Simulation summary

DFT (r2SCAN) gives Ti2TaZn [P4/mmm] a plasma frequency of 3.86 eV, a rms Fermi velocity of 3.88 ×10⁵ m/s, a resistivity times mean free path of 13.2 ×10⁻¹⁶ Ω m², a lowest plasma frequency of 3.67 eV, a highest plasma frequency of 4.21 eV and a resistivity times mean free path along best axis of 11.1 ×10⁻¹⁶ Ω m². DFT (r2SCAN) gives orthorhombic FePd5V2 [Pbam, orthorhombic] a plasma frequency of 3.09 eV, a rms Fermi velocity of 2.83 ×10⁵ m/s, a resistivity times mean free path of 19.6 ×10⁻¹⁶ Ω m², a lowest plasma frequency of 2.89 eV, a highest plasma frequency of 3.34 eV and a resistivity times mean free path along best axis of 16.1 ×10⁻¹⁶ Ω m². DFT (r2SCAN) predicts that tetragonal Hf5PtZn4 [P4/mmm, tetragonal] has a plasma frequency of 2.94 eV, a rms Fermi velocity of 3.33 ×10⁵ m/s, a resistivity times mean free path of 20.4 ×10⁻¹⁶ Ω m², a lowest plasma frequency of 2.14 eV, a highest plasma frequency of 3.26 eV and a resistivity times mean free path along best axis of 16.9 ×10⁻¹⁶ Ω m². DFT (r2SCAN) predicts that orthorhombic La2Mg4PtRh [Amm2, orthorhombic] has a plasma frequency of 3.24 eV, a rms Fermi velocity of 4.05 ×10⁵ m/s, a resistivity times mean free path of 20.2 ×10⁻¹⁶ Ω m², a lowest plasma frequency of 2.38 eV, a highest plasma frequency of 3.94 eV and a resistivity times mean free path along best axis of 13.9 ×10⁻¹⁶ Ω m². DFT (r2SCAN) gives hexagonal B4FeW [P-6m2, hexagonal] a plasma frequency of 2.17 eV, a rms Fermi velocity of 2.63 ×10⁵ m/s, a resistivity times mean free path of 32.1 ×10⁻¹⁶ Ω m², a lowest plasma frequency of 1.58 eV, a highest plasma frequency of 2.41 eV and a resistivity times mean free path along best axis of 26.4 ×10⁻¹⁶ Ω m². DFT (r2SCAN) predicts that orthorhombic Ru2ScY2 [Immm, orthorhombic] has a plasma frequency of 3.51 eV, a rms Fermi velocity of 3.90 ×10⁵ m/s, a resistivity times mean free path of 17.3 ×10⁻¹⁶ Ω m², a lowest plasma frequency of 3.22 eV, a highest plasma frequency of 3.95 eV and a resistivity times mean free path along best axis of 16.2 ×10⁻¹⁶ Ω m². DFT (r2SCAN) gives monoclinic PtSrZn11 [C2/m, monoclinic] a plasma frequency of 5.30 eV, a rms Fermi velocity of 7.20 ×10⁵ m/s, a resistivity times mean free path of 13.6 ×10⁻¹⁶ Ω m², a lowest plasma frequency of 4.47 eV, a highest plasma frequency of 6.26 eV and a resistivity times mean free path along best axis of 10.5 ×10⁻¹⁶ Ω m². DFT (r2SCAN) predicts that cubic Ca2GaIn [Fm-3m, cubic] has a plasma frequency of 6.33 eV, a rms Fermi velocity of 9.66 ×10⁵ m/s and a resistivity times mean free path of 12.2 ×10⁻¹⁶ Ω m². r2SCAN+rVV10 gives rhombohedral AlBaPdSr [R3m, rhombohedral] a plasma frequency of 3.01 eV, a rms Fermi velocity of 4.47 ×10⁵ m/s, a resistivity times mean free path of 27.2 ×10⁻¹⁶ Ω m², a lowest plasma frequency of 2.13 eV, a highest plasma frequency of 3.37 eV and a resistivity times mean free path along best axis of 22.5 ×10⁻¹⁶ Ω m². DFT (r2SCAN) gives monoclinic GaPt2Sr2 [C2/c, monoclinic] a plasma frequency of 2.15 eV, a rms Fermi velocity of 4.14 ×10⁵ m/s, a resistivity times mean free path of 51.4 ×10⁻¹⁶ Ω m², a lowest plasma frequency of 1.66 eV, a highest plasma frequency of 2.76 eV and a resistivity times mean free path along best axis of 34.5 ×10⁻¹⁶ Ω m². DFT (r2SCAN) predicts that tetragonal HoMn12 [I-4m2, tetragonal] has a plasma frequency of 1.23 eV, a rms Fermi velocity of 1.74 ×10⁵ m/s, a resistivity times mean free path of 60.6 ×10⁻¹⁶ Ω m², a lowest plasma frequency of 0.80 eV, a highest plasma frequency of 1.80 eV and a resistivity times mean free path along best axis of 28.6 ×10⁻¹⁶ Ω m². DFT (r2SCAN) predicts that Y3Rh2Ga4 [C2/m] has a plasma frequency of 3.74 eV, a rms Fermi velocity of 4.30 ×10⁵ m/s, a resistivity times mean free path of 16.3 ×10⁻¹⁶ Ω m², a lowest plasma frequency of 2.72 eV, a highest plasma frequency of 4.77 eV and a resistivity times mean free path along best axis of 10.5 ×10⁻¹⁶ Ω m². DFT (r2SCAN) predicts that rhombohedral CoNi3Y2 [R-3m, rhombohedral] has a plasma frequency of 2.40 eV, a rms Fermi velocity of 2.61 ×10⁵ m/s, a resistivity times mean free path of 23.9 ×10⁻¹⁶ Ω m², a lowest plasma frequency of 2.36 eV, a highest plasma frequency of 2.48 eV and a resistivity times mean free path along best axis of 22.5 ×10⁻¹⁶ Ω m². DFT (r2SCAN) gives hexagonal Co3MgP4Ru3 [P-6m2, hexagonal] a plasma frequency of 2.29 eV, a rms Fermi velocity of 2.00 ×10⁵ m/s, a resistivity times mean free path of 21.0 ×10⁻¹⁶ Ω m², a lowest plasma frequency of 2.23 eV, a highest plasma frequency of 2.32 eV and a resistivity times mean free path along best axis of 20.6 ×10⁻¹⁶ Ω m². DFT (r2SCAN) predicts that tetragonal Ca5SnZn2 [I4/mcm, tetragonal] has a plasma frequency of 2.81 eV, a rms Fermi velocity of 3.58 ×10⁵ m/s, a resistivity times mean free path of 23.7 ×10⁻¹⁶ Ω m², a lowest plasma frequency of 2.14 eV, a highest plasma frequency of 3.09 eV and a resistivity times mean free path along best axis of 19.8 ×10⁻¹⁶ Ω m². DFT (r2SCAN) gives ZrCoSn [P-62m] a plasma frequency of 1.77 eV, a rms Fermi velocity of 3.16 ×10⁵ m/s, a resistivity times mean free path of 51.6 ×10⁻¹⁶ Ω m², a lowest plasma frequency of 0.87 eV, a highest plasma frequency of 2.81 eV and a resistivity times mean free path along best axis of 20.7 ×10⁻¹⁶ Ω m². DFT (r2SCAN) predicts that orthorhombic Al9La11Zn4 [Cmmm, orthorhombic] has a plasma frequency of 2.15 eV, a rms Fermi velocity of 2.83 ×10⁵ m/s, a resistivity times mean free path of 33.0 ×10⁻¹⁶ Ω m², a lowest plasma frequency of 1.51 eV, a highest plasma frequency of 2.87 eV and a resistivity times mean free path along best axis of 18.2 ×10⁻¹⁶ Ω m². DFT (r2SCAN) gives tetragonal AgSc2Y6 [P42/mnm, tetragonal] a plasma frequency of 1.51 eV, a rms Fermi velocity of 1.54 ×10⁵ m/s, a resistivity times mean free path of 35.5 ×10⁻¹⁶ Ω m², a lowest plasma frequency of 1.25 eV, a highest plasma frequency of 1.93 eV and a resistivity times mean free path along best axis of 23.3 ×10⁻¹⁶ Ω m². DFT (r2SCAN) predicts that tetragonal Ge3NbTa4 [I4/mcm, tetragonal] has a plasma frequency of 2.49 eV, a rms Fermi velocity of 3.04 ×10⁵ m/s, a resistivity times mean free path of 26.8 ×10⁻¹⁶ Ω m², a lowest plasma frequency of 2.23 eV, a highest plasma frequency of 2.95 eV and a resistivity times mean free path along best axis of 21.7 ×10⁻¹⁶ Ω m². DFT (r2SCAN) predicts that tetragonal Ag3La2MgZn4 [P-4m2, tetragonal] has a plasma frequency of 5.04 eV, a rms Fermi velocity of 5.69 ×10⁵ m/s, a resistivity times mean free path of 11.6 ×10⁻¹⁶ Ω m², a lowest plasma frequency of 4.33 eV, a highest plasma frequency of 5.36 eV and a resistivity times mean free path along best axis of 10.1 ×10⁻¹⁶ Ω m². r2SCAN+rVV10 predicts that cubic Br6CuFr2Tl [Fm-3m, cubic] has a plasma frequency of 1.60 eV, a rms Fermi velocity of 3.00 ×10⁵ m/s and a resistivity times mean free path of 66.1 ×10⁻¹⁶ Ω m². DFT (r2SCAN) predicts that YSeS [P21/c] has a plasma frequency of 1.37 eV, a rms Fermi velocity of 4.66 ×10⁵ m/s, a resistivity times mean free path of 133 ×10⁻¹⁶ Ω m², a lowest plasma frequency of 0.61 eV, a highest plasma frequency of 1.85 eV and a resistivity times mean free path along best axis of 78.4 ×10⁻¹⁶ Ω m². DFT (r2SCAN) gives W5N6 [P63/mcm] a plasma frequency of 1.67 eV, a rms Fermi velocity of 4.17 ×10⁵ m/s, a resistivity times mean free path of 78.0 ×10⁻¹⁶ Ω m², a lowest plasma frequency of 1.63 eV, a highest plasma frequency of 1.69 eV and a resistivity times mean free path along best axis of 75.3 ×10⁻¹⁶ Ω m². DFT (r2SCAN) predicts that rhombohedral Ti2Zn9Zr [R-3m, rhombohedral] has a plasma frequency of 2.60 eV, a rms Fermi velocity of 3.16 ×10⁵ m/s, a resistivity times mean free path of 25.4 ×10⁻¹⁶ Ω m², a lowest plasma frequency of 2.59 eV, a highest plasma frequency of 2.64 eV and a resistivity times mean free path along best axis of 24.6 ×10⁻¹⁶ Ω m². DFT (r2SCAN) gives orthorhombic IrMg2RuSn4 [Amm2, orthorhombic] a plasma frequency of 3.68 eV, a rms Fermi velocity of 5.65 ×10⁵ m/s, a resistivity times mean free path of 21.4 ×10⁻¹⁶ Ω m², a lowest plasma frequency of 2.73 eV, a highest plasma frequency of 4.35 eV and a resistivity times mean free path along best axis of 15.3 ×10⁻¹⁶ Ω m². DFT (r2SCAN) gives CaLaNi6Pd2B2 [P6/mmm] a plasma frequency of 3.19 eV, a rms Fermi velocity of 4.65 ×10⁵ m/s, a resistivity times mean free path of 23.3 ×10⁻¹⁶ Ω m², a lowest plasma frequency of 2.33 eV, a highest plasma frequency of 4.43 eV and a resistivity times mean free path along best axis of 12.5 ×10⁻¹⁶ Ω m². DFT (r2SCAN) predicts that Cr3N2 [R-3c] has a plasma frequency of 2.12 eV, a rms Fermi velocity of 2.25 ×10⁵ m/s, a resistivity times mean free path of 26.4 ×10⁻¹⁶ Ω m², a lowest plasma frequency of 2.00 eV, a highest plasma frequency of 2.19 eV and a resistivity times mean free path along best axis of 24.7 ×10⁻¹⁶ Ω m². DFT (r2SCAN) predicts that rhombohedral NaS2Yb [R-3m, rhombohedral] has a plasma frequency of 0.84 eV, a rms Fermi velocity of 1.08 ×10⁵ m/s, a resistivity times mean free path of 106 ×10⁻¹⁶ Ω m², a lowest plasma frequency of 0.32 eV, a highest plasma frequency of 1.00 eV and a resistivity times mean free path along best axis of 78.2 ×10⁻¹⁶ Ω m². r2SCAN+rVV10 gives monoclinic PaPu2Se6Tl3 [C2/m, monoclinic] a plasma frequency of 0.44 eV, a rms Fermi velocity of 0.54 ×10⁵ m/s, a resistivity times mean free path of 150 ×10⁻¹⁶ Ω m², a lowest plasma frequency of 0.22 eV, a highest plasma frequency of 0.62 eV and a resistivity times mean free path along best axis of 85.4 ×10⁻¹⁶ Ω m². DFT (r2SCAN) gives cubic CoMgRhZr [F-43m, cubic] a plasma frequency of 3.97 eV, a rms Fermi velocity of 4.87 ×10⁵ m/s and a resistivity times mean free path of 16.3 ×10⁻¹⁶ Ω m². DFT (r2SCAN) gives tetragonal Au2GeLa2Pd4 [I4/mmm, tetragonal] a plasma frequency of 4.36 eV, a rms Fermi velocity of 6.14 ×10⁵ m/s, a resistivity times mean free path of 17.0 ×10⁻¹⁶ Ω m², a lowest plasma frequency of 3.75 eV, a highest plasma frequency of 5.38 eV and a resistivity times mean free path along best axis of 12.6 ×10⁻¹⁶ Ω m². r2SCAN+rVV10 predicts that trigonal BaLa2Te3 [P-3m1, trigonal] has a plasma frequency of 2.75 eV, a rms Fermi velocity of 4.66 ×10⁵ m/s, a resistivity times mean free path of 32.3 ×10⁻¹⁶ Ω m², a lowest plasma frequency of 2.02 eV, a highest plasma frequency of 3.05 eV and a resistivity times mean free path along best axis of 26.3 ×10⁻¹⁶ Ω m².